We ran r²SCAN on tetragonal InAlP$_{2}$ (I-42d) and found that its hole mass (in the ab plane) is 0.58 m_e and its hole mass (along c) is 0.56 m_e.
We ran vdW-DF-cx on cubic CaYIr$_{4}$ (F-43m) and found that its density of states within about 0.4 eV of the Fermi level is 0.804 states/eV per atom.